r²SCAN+rVV10 predicts that RhInSb (space group Cmce) has a volume of the conventional unit cell of 488.4 Å³ and a number of atoms in the cell of 24.
DFT (r2SCAN) predicts that DyAgSb2 (space group P4/nmm) has a volume of the conventional unit cell of 195.7 Å³, a number of atoms in the cell of 8 and a volume per atom of 24.46 Å³.
WC predicts that CsK (space group Pm-3m) has a volume of the conventional unit cell of 183.2 Å³, a number of formula units Z of 1 and a volume per atom of 91.59 Å³.
r²SCAN+rVV10 predicts that C10H21Br2N3 (space group P2_1) has a volume of the conventional unit cell (72 atoms) of 695.5 Å³ and a volume per atom of 9.660 Å³.
DFT (r2SCAN) predicts that Li2Pt(IO3)6 (space group P3) has a volume of the conventional unit cell of 395.0 Å³, a number of formula units Z of 1 and a volume per atom of 14.63 Å³.
hybrid DFT (HSE06) predicts that AgInSe2 (space group P4_2/m) has a volume of the conventional unit cell of 305.2 Å³ and a number of formula units Z of 2.
r²SCAN+rVV10 gives GdMg3 (space group Fm-3m) a volume of the conventional unit cell (Z = 4) of 391.2 Å³.
hybrid DFT (HSE06) predicts that Y2SiS (space group C2/m) has a volume of the conventional unit cell (8 atoms) of 183.8 Å³.
hybrid DFT (HSE06) gives Th3GeSi4 (space group Fdd2) a volume of the conventional unit cell (Z = 8) of 1421 Å³.
revPBE predicts that γ-Ge3N4 (space group Fd-3m) has a volume of the conventional unit cell (Z = 8) of 584.0 Å³.
DFT-PBEsol gives zinc-blende ZnSe (space group F-43m) a volume of the conventional unit cell of 179.3 Å³ and a number of formula units Z of 4.
r²SCAN+rVV10 gives Cd5OS4 (space group I-4m2) a volume of the conventional unit cell of 456.4 Å³ and a number of atoms in the cell of 20.